[r2SCAN+U] P2-type CoNaO2, temperature: 300: lattice thermal conductivity in its best direction at 300 K by the Boltzmann equation in r2SCAN+U = 53.67 W/(m K), lattice thermal conductivity in r2SCAN+U at 300 K in the worst direction = 12.68 W/(m K), ratio of the lattice thermal conductivity in r2SCAN+U at 300 K in the best direction to that in the worst = 4.2, mean lattice thermal conductivity with one isotope of each element at 300 K by the Boltzmann equation in r2SCAN+U = 40.04 W/(m K), mean width of the phonons, as a share of their frequency, in r2SCAN+U at 300 K = 0.8 %, share of the heat-carrying phonons' scattering that is by four-phonon collisions at 300 K by the Boltzmann equation in r2SCAN+U = 9 %